First-principles data

We ran the study of adsorption in HSE06+D4 (starting from r2SCAN's structures) on the (0001) face of ilmenite-type MnSnO3 [R-3] and found that its adsorption energy of OH by HSE06+D4 is 0.68 eV. We ran the study of adsorption in HSE06+D4 (starting from r2SCAN's structures) on the (0001) face of NaPb3SnV3O12 [P-3] (slab: large) and found that its adsorption energy of OH by HSE06+D4 is 1.20 eV.